DFT results

In₂SbTe₄ in R3̄m; rVV10; total spin moment 0.00 μB per formula unit
Pd16Se3 in C222; DFT (r2SCAN) (remark: the magnetic order is undecided); total spin moment 2.7 μB per formula unit
NaSCN in Pnma; HSEsol; total spin moment 0.00 μB per formula unit
potassium radium chloride KRaCl₃ in Cmcm; r2SCAN+rVV10; total spin moment 0.00 μB per formula unit